DFT results

K4TeSe in P4/mmm / PBEsol+D3(BJ) / mixing energy relative to K<sub>2</sub>Te and K<sub>2</sub>Se in the Fm-3m structure: 8.643 meV per atom